* LiSrAlF6 (space group P-31c), electrons: r²SCAN + SOC (S²σ/τ)_max at T = 300 K 3.1 ×10¹⁰ W/(m K² s), (S²σ/τ)_max at T = 900 K 17 ×10¹⁰ W/(m K² s)
* BaPAs (space group P21/m, No. 11): HSE calculated E_gap 0.00 eV